Task: estimate the r²SCAN result for RbHgTlCl6 (P312).
Answer: E_form -1.15 eV atom⁻¹

Task: estimate the r²SCAN result for Sr4AgGa (P4/mmm, #123).
Answer: E_form -0.23 eV atom⁻¹

Q: What does vdW-DF3-opt1 give for TlAsTe2 (R3m, #160)?
A: The E_form is -0.10 eV atom⁻¹.

Task: estimate the r²SCAN+rVV10 result for KPt4Ga3 (P4/mmm, #123).
Answer: E_form -0.54 eV atom⁻¹

Q: What does HSE06 give for Na3CuSn2Ge2 (Pmmn, #59)?
A: The E_form is -0.14 eV atom⁻¹.

Task: estimate the r²SCAN result for Mg2Ir2AgZn5 (P4/mbm, #127).
Answer: E_form -0.23 eV atom⁻¹

Q: What does MACE-MPA-0 (machine-learned potential) give for Cr5Ru3 (Cmmm, #65)?
A: The E_form is 0.19 eV atom⁻¹.

Q: What does r²SCANh give for CaLu2O4 (Fd-3m, #227)?
A: The E_form is -3.65 eV atom⁻¹.